1. AlSb (110) covered by Hf: DFT (r2SCAN) interface energy per unit area 0.35 J/m2
2. AlGaN₂ (101̄0) covered by ScPt: DFT (r2SCAN) interface energy per unit area -0.20 J/m2
3. β-Ga₂O₃ (001) covered by ZrC: DFT (r2SCAN) interface energy per unit area -2.64 J/m2
4. GaN (0001̄) covered by YSb: DFT (r2SCAN) interface energy per unit area 0.68 J/m2
5. SiGe (110) covered by Ti: DFT (r2SCAN) interface energy per unit area -1.18 J/m2
6. GaN (101̄0) covered by RhSi: DFT (r2SCAN) interface energy per unit area 1.67 J/m2
7. Rh on CdSe(000-1): DFT (r2SCAN) interface energy per unit area 1.08 J/m2
8. InAlAs₂ (001) covered by Ba: DFT (r2SCAN) interface energy per unit area -1.71 J/m2
9. CdTe (001) covered by VSn₂: DFT (r2SCAN) interface energy per unit area 0.70 J/m2
10. ErAs on InP(110): DFT (r2SCAN) interface energy per unit area -0.265 J/m2
11. 6H-SiC (0001̄) covered by MoAl₅: DFT (r2SCAN) interface energy per unit area 1.73 J/m2
12. Si (001) covered by LaSi, with Sn segregation: DFT (r2SCAN) interface energy per unit area 0.51 J/m2
13. AlN (0001̄) covered by ScZn: DFT (r2SCAN) interface energy per unit area 1.30 J/m2
14. HfNi2Ga on AlGaN2(000-1): DFT (r2SCAN) interface energy per unit area 0.46 J/m2
15. AlAs (001) covered by ScNiGa₂: DFT (r2SCAN) interface energy per unit area 0.67 J/m2
16. AlN (0001̄) covered by Mo₃S₄: DFT (r2SCAN) interface energy per unit area 1.88 J/m2